First-principles data

NaLiAu2F8 [#12], (001) in-plane biaxial strain of +3.6% by SevenNet-0 (machine-learned potential) -> mean atomic volume 15.8 Å3/atom
PrSc15Mo8O48 [Fmm2] by r2SCANh -> mean atomic volume 11.8 Å3/atom
V5Ru6Zn [#71] by DFT (r2SCAN) -> V 3d contribution to N(E_F) in states per eV per V atom 1.15, Ru 4d contribution to N(E_F) in states per eV per Ru atom 0.39, Zn 3d contribution to N(E_F) in states per eV per Zn atom 0.010
SrCuInS3 [#11] by DFT (r2SCAN) -> electron effective mass 0.31 m₀
C8H8N2O4S2 [#2] by r2SCAN+rVV10 -> n-type DOS effective mass 7.6 m₀, 300 K effective density of conduction-band states N_C 5.2e+20 cm⁻³, energy separation to the next conduction band 0.06 eV, effective mass of a hole (m*_h) 11 m₀, density-of-states mass m_d* for holes 10 m₀, 300 K effective density of valence-band states N_V 8.5e+20 cm⁻³
Zr2Pd3Al [#194] by DFT (r2SCAN) -> absorption cross section per particle volume (C_abs/V) for a small sphere immersed in water, 400 to 700 nm 16 μm²/μm³, absorption cross section per particle volume (C_abs/V) for a small sphere immersed in water, 700 to 1350 nm 4.4 μm²/μm³
BaNiNpO6 [C2] by hybrid DFT (HSE06) -> largest magnitude of the magnetisation integrated over one Ni-centred atomic sphere 0.89 μ_B
PdSb2(111) on top of HfW2(111) by r2SCAN+rVV10 -> interfacial work of separation 3.92 J/m^2, smallest cross-interface atomic separation 2.74 Å